First-principles data

We ran r2SCAN on L10 NiFe (space group P4/mmm) and found that its total moment μ_tot is 3.51 μB per formula unit.